amorphous titanium hafnium oxide (Ti$_{0.88}$Hf$_{0.12}$O$_2$) by r2SCAN+rVV10 (remark: a learned potential made the glass; this method failed its lab check; its conductivities tend to be low) => k$_{AF}$ (T = 100 K) 0.477 W m⁻¹ K⁻¹, k$_{AF}$ (T = 150 K) 0.716 W m⁻¹ K⁻¹, k$_{AF}$ (T = 200 K) 0.894 W m⁻¹ K⁻¹, k$_{AF}$ (T = 250 K) 1.02 W m⁻¹ K⁻¹, k$_{AF}$ (T = 400 K) 1.23 W m⁻¹ K⁻¹, k$_{AF}$ (T = 500 K) 1.30 W m⁻¹ K⁻¹
Ba3FeSn2O9 [P-3m1] by HSE06 => theoretical VBM–CBM gap 0.00 eV
intermetallic NbGaAl [Cmcm, orthorhombic] by r²SCAN => ħω_p (intraband, unscreened) 4.27 eV, lowest unscreened intraband plasma energy over electric-field directions 3.26 eV, lowest-energy plasmon 17.71 eV, solar absorptivity of the opaque material 49 %, luminous transmittance of a 10 nm thick film 27 %, spectral width of the indefinite-permittivity range 0.00 eV
ordered Ba$_2$Sr$_{0.75}$Ca$_{0.25}$WO$_6$ [P$\bar{1}$, triclinic] by r²SCAN => energy separation between the two highest valence bands 0.00 eV
BaPdPt$_2$Si$_2$ (barium palladium platinum silicide) [P$\bar{3}$m1, trigonal] by r²SCAN => V$_{zz}$ at the Ba nucleus -13.9 ×10²¹ V/m², quadrupole asymmetry parameter for barium 0.00, abs(C$_Q$) for Ba 79.4 MHz, maximum barium nuclear quadrupole resonance (NQR) frequency 39.7 MHz, V$_{zz}$ at the Pd nucleus 1.77 ×10²¹ V/m², quadrupole asymmetry parameter for palladium 0.00
chalcopyrite CuBS$_2$ by Boltzmann equation in r2SCAN => relative coherence contribution to the lattice thermal conductivity at 300 K (r2SCAN) 1.93 %, κ$_L$ anisotropy (max/min) at 300 K from the r²SCAN phonon BTE 1.17, lowest directional κ$_L$ at 300 K (r2SCAN, phonon BTE) 11.00 W m⁻¹ K⁻¹, r2SCAN average phonon linewidth-to-frequency ratio at 300 K 1.6 %, directionally averaged lattice thermal conductivity κ$_L$ at 300 K from the r2SCAN phonon BTE 11.61 W m⁻¹ K⁻¹
Ca3MoO5 [P-1] by r²SCAN => density 4.02 g/cc, formation energy with respect to competing phases 110 meV per atom, atomisation energy per atom 5.69 eV atom⁻¹
Ag2HgCl4 [I-4] by r2SCAN+rVV10 => mean Bader effective charge Q$_B$ of Ag 0.61 e, mean Bader effective charge Q$_B$ of Hg 0.90 e, mean Bader effective charge Q$_B$ of Cl -0.53 e
Cu4GaGe [Imma] by r²SCAN => interband contribution to ε$_2$ at 0.5 eV 83, interband contribution to ε$_2$ at 0.75 eV 65, interband contribution to ε$_2$ at 1 eV 63, interband contribution to ε$_2$ at 1.25 eV 46, interband contribution to ε$_2$ at 1.5 eV 34, interband contribution to ε$_2$ at 2 eV 16
intermetallic V$_4$MoPt$_5$ [P4/mmm, tetragonal] by r²SCAN => ΔH$_f$ -0.57 eV atom⁻¹
Ge(110)/FeB$_4$ interface by r²SCAN => interface energy 1.46 J m-2
intermetallic MgFeSn$_2$ [Cmcm, orthorhombic] by r²SCAN => modulus of the Fe atomic spin moment with SO coupling 2.29 Bohr magnetons
LaBiOSe2 [P4/nmm] by r2SCAN+rVV10 shifted to the HSE06 gap => theoretical absorption onset relative to the band gap 0.00 eV, photon energy at which the direct absorption coefficient reaches 10 μm⁻¹ 1.40 eV, coefficient of direct absorption for 589 nm light 53 per μm, maximum theoretical PV efficiency for a 0.5-micrometer-thick absorber (direct absorption only) 31.4 %
intermetallic LaPt$_4$ [I4/mmm, tetragonal] by HSE03 => D(E) averaged from about 0.4 eV below to about 0.4 eV above E$_F$ 0.862 states/eV per atom
SrIr$_2$O$_6$ (strontium iridium oxide) [P$\bar{3}$1m, trigonal] by r²SCAN => maximum spin moment within an atomic sphere 0.72 Bohr magnetons
BaMo$_3$Te$_3$ (barium molybdenum telluride) [P6$_3$/m, hexagonal] by r2SCAN+rVV10 => rms thermal displacement of Ba atoms parallel to c at 298 K 0.098 angstrom, rms displacement of Ba perpendicular to c at 298 K 0.112 angstrom, rms thermal displacement of Mo atoms parallel to c at 298 K 0.062 angstrom, rms displacement of Mo perpendicular to c at 298 K 0.073 angstrom, rms thermal displacement of Te atoms parallel to c at 298 K 0.084 angstrom, rms displacement of Te perpendicular to c at 298 K 0.091 angstrom
Cu$_3$TaTe$_3$Se [R3m, rhombohedral], at 300 K by r2SCAN+rVV10 => third- to second-order force ratio F$_3$/F$_2$ in percent at classical thermal displacements 18, 4ph percentage of the scattering rate of heat-carrying modes 7, coherence contribution to lattice thermal conductivity in percent 1
ordered Mg$_{0.25}$Zn$_{0.75}$S [I$\bar{4}$2m, tetragonal], S self-interstitial by HSE06 => (2+/1+) CTL above the VBM 0.42 eV, (2+/1+) CTL below the CBM 3.19 eV, (1+/0) CTL above the VBM 0.46 eV, (1+/0) CTL below the CBM 3.16 eV, (0/2-) CTL above the VBM 3.38 eV, (0/2-) CTL below the CBM 0.24 eV
Mg$_2$Ta$_2$VO$_8$ (magnesium tantalum vanadium oxide) [C2/c, monoclinic], at 300 K by r2SCAN+U => intragrain lattice thermal conductivity along a for a grain size of 100 nm 2.7 W m⁻¹ K⁻¹, intragranular κ$_{lat}$ along the b axis (grain size 100 nm) 3.8 W m⁻¹ K⁻¹, c-axis κ$_{ph}$ within one 100 nm crystallite 4.6 W m⁻¹ K⁻¹
BaMg$_2$CrH$_8$ (barium magnesium chromium hydride) [P$\bar{3}$m1, trigonal] by HSE06 => theoretical VBM–CBM gap 1.24 eV
C$_{10}$H$_{16}$Cl$_4$N$_6$Pd [P$\bar{1}$, triclinic] by r2SCAN+rVV10 shifted to the HSE06 gap => theoretical absorption onset relative to the band gap 0.17 eV, photon energy at which the direct absorption coefficient reaches 10 μm⁻¹ 4.01 eV, coefficient of direct absorption for 589 nm light 0.00 per μm, maximum theoretical PV efficiency for a 0.5-micrometer-thick absorber (direct absorption only) 6.5 %
NH$_4$Sn(SO$_4$)F [P2$_1$/c, monoclinic] by r2SCAN+rVV10 => energy above hull (E$_{hull}$) 45 meV per atom, atomisation energy per atom 4.01 eV atom⁻¹, density 3.09 g/cc, formation enthalpy with spin-orbit coupling -1.262 eV atom⁻¹
CaMg3SiN4 [I41/a], C on N's site, site 16f at 0.05 0.43 0.7 by DD-RSH-CAM => (1+/0) CTL above the VBM 1.41 eV, (1+/0) CTL below the CBM 2.95 eV, (0/1-) CTL above the VBM 2.09 eV, (0/1-) CTL below the CBM 2.27 eV
strontium dialuminate (SrAl$_4$O$_7$) [Pmn2$_1$, orthorhombic] by r2SCAN shifted to the HSE06 gap => photon energy at which the direct absorption coefficient reaches 1 μm⁻¹ 6.27 eV, theoretical absorption onset relative to the band gap 0.50 eV, photon energy at which the direct absorption coefficient reaches 10 μm⁻¹ 7.05 eV, coefficient of direct absorption for 589 nm light 0.00 per μm, maximum theoretical PV efficiency for a 0.5-micrometer-thick absorber (direct absorption only) 0.0 %